SrCa5Sb4 (space group C2/m) was studied in r²SCAN+rVV10, where its DOS effective mass md* of the conduction band equals 1.1 m₀, its conduction-band effective DOS at 300 K equals 2.8e+19 cm⁻³, its spacing of the two lowest CBs equals 0.40 eV, its effective hole mass equals 0.50 m₀, its hole DOS effective mass equals 0.98 m₀ and its effective density of states at the valence band edge at 300 K equals 2.4e+19 cm⁻³.

CaC4O4 (space group I41/amd) was studied in HSE06 hybrid DFT, where its theoretical bandgap energy equals 5.41 eV.

Within r2SCAN meta-GGA, a random alloy of In0.5Ga1.5O3 (space group R-3c) is found to have a mean atomic volume of 10.4 Å3/atom.

Within SCAN+rVV10, Cs2SI4 (space group I4/mmm, tetragonal) (remark: doubtful) is found to have a harmonic average of the effective mass of holes over crystal directions of 4.816 m₀.

Li6TiI8 (space group R-3m, rhombohedral) was studied in r²SCAN+U+rVV10, where its unsigned on-site spin magnetic moment (Ti, w/ SOC) equals 1.71 μB.

Y2FeAl8 (space group P4/mmm) was studied in r²SCAN, from the Fermi surface, where its ⟨ωp⟩ equals 3.30 eV.

Within r2SCAN meta-GGA, KPdF3 (space group Pm-3m) is found to have a net magnetization of 0.00 μB/atom.

Y2NbIr4Ga3 (space group P-4m2, tetragonal) was studied in r2SCAN meta-GGA, where its interband part of Im ε(ω) at a photon energy of 3 eV equals 14 and its interband part of Im ε(ω) at a photon energy of 5 eV equals 9.7.

LaAuTe2 (space group P-421m) was studied in r2SCAN meta-GGA, where its r²SCAN energy gap without spin-orbit interaction equals 0.59 eV.

Within r²SCAN shifted to the HSE06 gap, YbB2O4Cl (space group P-1, triclinic) is found to have a refractive index at 589 nm for light polarized at 22° to a of 1.71, a principal refractive index at 589 nm (axis inclined 34° to c) of 1.85 and a refractive index at 589 nm for light polarized at 42° to b of 1.95.

NaSeF5 (space group Pnma, orthorhombic) was studied in r2SCAN meta-GGA, where its DOS effective mass md* of the conduction band equals 10 m₀, its conduction-band effective DOS at 300 K equals 8e+20 cm⁻³, its spacing of the two lowest CBs equals 0.00 eV, its effective hole mass equals 11 m₀, its hole DOS effective mass equals 18 m₀ and its effective density of states at the valence band edge at 300 K equals 1.9e+21 cm⁻³.

Si on Ga's site in Lu3Ga5O12 (space group Ia-3d) (site 24d at 0.38 0 0.25, in the growth that favours it most) was studied in r²SCAN with HSE06 band edges, where its defect formation energy at the valence band maximum (q = +1) equals -3.80 eV and its defect formation energy at the valence band maximum (q = 0) equals 1.38 eV.

Within r2SCAN meta-GGA, Pb2PtF8 (space group C2/m, monoclinic) is found to have a number of 2p electrons per fluorine atom in filled states of 5.6 and a barycentre of the filled part of the F 2p band referenced to the valence band edge Ev of -3.43 eV.

Hf5MoZn4 (space group P4/mmm) was studied in r2SCAN meta-GGA, where its DOS(EF) equals 0.43 per eV per atom.

Within r2SCAN meta-GGA, Tc6IrSi (space group P-6m2) is found to have a shear modulus of elasticity of 104 GPa and a Young's modulus of 281 GPa.

Within DFT (PBEsol), Mg6In2N (space group P4/mmm, tetragonal) is found to have a ΔEf of -0.28 eV atom⁻¹.